Simulation summary

r²SCAN predicts that Ca3Ag11 (Immm, No. 71) has a cell volume V of 597.5 Å³, a number of formula units Z of 2 and a volume per atom of 21.34 Å³.

r²SCAN-L gives rhombohedral perovskite CsGeCl3 a cell volume V (hexagonal axes, 15 atoms) of 482.8 Å³.

vdW-DF-cx gives Heusler Co2TiAl a cell volume V (16 atoms) of 192.5 Å³ and a volume per atom of 12.03 Å³.

r²SCAN predicts that La12Ni6Bi (Im-3, No. 204) has a cell volume V (38 atoms) of 1088 Å³ and a volume per atom of 28.62 Å³.

PET-OMAD-S (machine-learned potential) gives TaC2 (P6/mmm, No. 191) a cell volume V (3 atoms) of 26.54 Å³.

rev-vdW-DF2 predicts that LiGeP (R-3m, No. 166) has a cell volume V (hexagonal axes) of 314.5 Å³ and a number of formula units Z of 6.

PBEsol gives ordered In0.5Ga0.5As (Pmn21, No. 31) a cell volume V (8 atoms) of 202.5 Å³.

r²SCAN gives Hf2ZrSi2 (Cmmm) a cell volume V (Z = 4) of 364.0 Å³.

r²SCAN+rVV10 gives monoclinic LaBO3 a cell volume V of 126.8 Å³ and a number of formula units Z of 2.

rev-vdW-DF2 gives ZrSnMoSe6 (P-31c) a cell volume V (Z = 2) of 435.4 Å³.

r²SCAN+U gives CaNi3O6 (R-3, No. 148) a cell volume V (hexagonal axes, Z = 3) of 350.7 Å³ and a volume per atom of 11.69 Å³.

PET-OMat-S (machine-learned potential) predicts that C40 TaGe2 has a cell volume V of 148.2 Å³ and a number of atoms in the cell of 9.

MACE-MPA-0+D3(BJ) (machine-learned potential) predicts that Na2Ba6BiAsO12 (R-3, No. 148) has a cell volume V (hexagonal axes) of 1103 Å³ and a number of atoms in the cell of 66.

r²SCAN gives TiTaW14 (Cmmm, No. 65) a cell volume V of 511.4 Å³ and a number of atoms in the cell of 32.

r²SCAN gives Tl2Ga2AlAs5 (I-4m2) a cell volume V of 513.2 Å³ and a number of formula units Z of 2.

r²SCAN gives W2Si3O12 (C2/c) a cell volume V (68 atoms) of 839.8 Å³.

BEEF-vdW predicts that CdZrN2 (I41/amd, No. 141) has a cell volume V of 213.2 Å³, a number of atoms in the cell of 16 and a volume per atom of 13.32 Å³.

LDA gives K2PbTa2O7 (I4/mmm, No. 139) a cell volume V of 333.4 Å³ and a number of atoms in the cell of 24.

r²SCAN gives WZn2Ga (P4/mmm, No. 123) a cell volume V of 57.14 Å³ and a number of formula units Z of 1.

HSE06 gives Pd2CuSn (P4/mmm, No. 123) a cell volume V (Z = 1) of 61.74 Å³.

HSE06 predicts that VRh2Ni (P4/mmm, No. 123) has a cell volume V (Z = 1) of 49.87 Å³.

r²SCAN predicts that KSrOsO4 (I4mm, No. 107) has a cell volume V of 194.6 Å³, a number of atoms in the cell of 14 and a volume per atom of 13.90 Å³.

PET-OMat-S (machine-learned potential) gives Mn2CrCo (Pmm2, No. 25) a cell volume V of 43.03 Å³ and a number of atoms in the cell of 4.

PBE gives KNbO2S (P4mm, No. 99) a cell volume V of 94.90 Å³, a number of formula units Z of 1 and a volume per atom of 18.98 Å³.

HSE06+D3 predicts that La3Si2 (P4/mbm, No. 127) has a cell volume V (Z = 2) of 264.6 Å³.

r²SCAN+SOC gives In2Al4N3Sb3 (P3m1, No. 156) a cell volume V of 248.0 Å³ and a number of formula units Z of 1.

rev-vdW-DF2 predicts that Hf2Ti2SSe7 (P3m1, No. 156) has a cell volume V of 274.4 Å³ and a number of formula units Z of 1.

PET-MAD-S 1.6 (machine-learned potential) predicts that L12 ScIr3 (Pm-3m, No. 221) has a cell volume V of 60.46 Å³, a number of formula units Z of 1 and a volume per atom of 15.12 Å³.

r²SCAN gives Ti2C (Fd-3m) a cell volume V (Z = 16) of 640.6 Å³.

r²SCANh predicts that AgSbTeO6 (Imma, No. 74) has a cell volume V (Z = 4) of 522.4 Å³.

r²SCAN predicts that LaSbSiO6 (P-31c) has a cell volume V of 227.5 Å³ and a number of atoms in the cell of 18.

r²SCAN predicts that Y5HfN6 (C2/m) has a cell volume V of 335.9 Å³, a number of atoms in the cell of 24 and a volume per atom of 14.00 Å³.